First-principles data

## hexagonal AlAgZr [P-62m]
r2SCAN results
cell volume: 168.3 Å³
number of formula units Z: 3

## cubic In3Rh4Ti [Im-3m]
r2SCAN results
conventional cell volume: 255.8 Å³
number of atoms in the cell: 16
volume per atom: 15.99 Å³

## tetragonal TiYLaLiO5Cl [P4/nmm]
r2SCAN+rVV10 results
cell volume (Z = 2): 276.8 Å³
volume per atom: 13.84 Å³

## monoclinic Pt6Rh2CoSc3 [C2/m]
HSE06 results
remark: doubtful
volume of the conventional unit cell: 368.1 Å³
number of atoms in the cell: 24

## Hf4InC2Se [P-6m2]
PET-OMAD-S (machine-learned potential) results
volume of the conventional unit cell: 130.8 Å³
number of atoms in the cell: 8

## Sr2SmSbO6 [P21/c]
r2SCAN results
unit cell volume: 290.4 Å³
number of atoms in the cell: 20
volume per atom: 14.52 Å³

## B1 lead selenide
rev-vdW-DF2 results
conventional cell volume (8 atoms): 234.7 Å³

## Zr3N2 [R-3c]
PBEsol results
unit cell volume (hexagonal axes): 423.4 Å³
number of formula units Z: 6

## orthorhombic AlAu14Cu [Amm2]
r2SCAN results
cell volume: 545.9 Å³
number of formula units Z: 2

## orthorhombic NiBaGe2 [Cmcm]
PBEsol results
unit-cell volume: 335.7 Å³
number of atoms in the cell: 16

## cubic Pb3Na [Pm-3m]
rSCAN results
unit cell volume: 117.6 Å³
number of atoms in the cell: 4
volume per atom: 29.40 Å³

## Y2TiNiCu2Al3 [Amm2]
vdW-DF3-opt2 results
unit cell volume (18 atoms): 308.4 Å³

## orthorhombic AlBa3P3 [Cmce]
r2SCAN+rVV10 results
unit cell volume (56 atoms): 1694 Å³

## rhombohedral CsSbSTe [R3m]
LDA results
unit cell volume (hexagonal axes, 12 atoms): 388.3 Å³
volume per atom: 32.36 Å³

## Sc2Zr2CoNiZn2 [I4mm]
r2SCAN+SOC results
volume of the conventional unit cell: 273.2 Å³
number of atoms in the cell: 16

## hexagonal Co5ZrSi3 [P63/m]
r2SCAN results
volume of the unit cell (54 atoms): 648.5 Å³
volume per atom: 12.01 Å³

## orthorhombic VLiF3 [Pnc2]
r2SCAN+rVV10 results
unit cell volume: 204.2 Å³
number of formula units Z: 4

## orthorhombic Zr2MgN3 [Pnma]
r2SCAN results
cell volume V: 277.7 Å³
number of formula units Z: 4
volume per atom: 11.57 Å³

## tetragonal Al4Rh [I4/m]
PBEsol results
unit cell volume: 145.9 Å³
number of formula units Z: 2

## chromium aluminum carbide MAX phase [P63/mmc]
PBEsol results
conventional cell volume: 86.24 Å³
number of formula units Z: 2

## monoclinic ScSbSeTe2 [C2/m]
PET-MAD-S 1.6+D3(BJ) (machine-learned potential) results
cell volume V (Z = 4): 596.2 Å³

## rhombohedral silver aluminum selenide (AgAlSe2) [R-3m]
r2SCAN results
conventional cell volume (hexagonal axes): 278.1 Å³
number of atoms in the cell: 12

## molybdenum borosilicide (T2)
r2SCAN results
unit cell volume: 402.2 Å³
number of atoms in the cell: 32
volume per atom: 12.57 Å³

## KPb2(CO3)2F [P63/mmc]
r2SCAN+rVV10 results
unit cell volume (Z = 2): 331.2 Å³